Simulation summary

We ran r²SCAN on MgTiIn2 [P4/mmm] and found that its volume of the unit cell is 81.00 Å³, its number of atoms in the cell is 4 and its volume per atom is 20.25 Å³.

We ran HSE on MoPd4 [R-3m] and found that its unit-cell volume (hexagonal axes) is 223.1 Å³ and its number of atoms in the cell is 15.

We ran r²SCAN+rVV10 on IO4PTh [P2_1/c] and found that its volume of the conventional unit cell (28 atoms) is 544.6 Å³.

We ran r²SCAN+rVV10 on Ga2MoSe6 [P1] and found that its volume of the unit cell (36 atoms) is 893.2 Å³.

We ran r²SCAN on Cu3Mn2O4Se4Sr4 [Ibam] and found that its unit cell volume (Z = 4) is 1174 Å³.

When Ni2Rh5Pt [I4/mmm] is calculated with r²SCAN, the unit cell volume is 213.4 Å³, the number of formula units Z is 2 and the volume per atom is 13.34 Å³.

When SrGeF6 (strontium hexafluorogermanate) [R-3] is calculated with r²SCAN, the unit-cell volume (hexagonal axes) is 359.5 Å³ and the number of formula units Z is 3.

We ran r²SCAN on WC-type niobium(III) nitride and found that its unit cell volume is 21.72 Å³ and its number of formula units Z is 1.

When C4H5N3Se5 [P-1] is calculated with HSE06+D3(BJ), the conventional cell volume is 528.5 Å³ and the number of atoms in the cell is 34.

We ran r²SCAN on B6NbTa2 [R-3m] and found that its cell volume V (hexagonal axes) is 258.7 Å³, its number of atoms in the cell is 27 and its volume per atom is 9.580 Å³.

We ran r²SCAN+rVV10 on LaNbSe4 [C2/c] and found that its unit-cell volume (Z = 4) is 635.5 Å³.

We ran GGA-PBEsol on Ba2ClP [R-3m] and found that its unit cell volume (hexagonal axes, 12 atoms) is 407.0 Å³.

We ran GGA-PBEsol on ordered Zr0.5Ti0.5F3 [Fm-3m] (remark: not the ground state) and found that its cell volume (32 atoms) is 536.7 Å³.

We ran r²SCAN+U on Sr2CrOsO6 [P4/mbm] and found that its unit cell volume is 237.6 Å³ and its number of atoms in the cell is 20.

We ran GGA-PBEsol on Ba2O6TiZr [P4/mmm] and found that its unit-cell volume is 136.0 Å³, its number of formula units Z is 1 and its volume per atom is 13.60 Å³.

When BiRu4ScZr2 [I4/mmm] is calculated with r²SCAN+rVV10, the cell volume V (16 atoms) is 271.0 Å³.